DFT results

URh2Tl2S6 in C2/m, #12; r2SCAN shifted to the HSE06 gap; theoretical onset above band gap: 0.10 eV; onset of direct absorption at 10 per μm: 1.51 eV; direct absorption at 589 nm: 10 per μm; efficiency of an ideal solar cell 0.5 μm thick by direct absorption: 30.5 %
Gd2CaTe4 in P2/m, #10; r2SCAN+rVV10 shifted to the HSE06 gap; theoretical onset above band gap: 0.86 eV; onset of direct absorption at 10 per μm: 2.36 eV; direct absorption at 589 nm: 1.2 per μm; efficiency of an ideal solar cell 0.5 μm thick by direct absorption: 12.5 %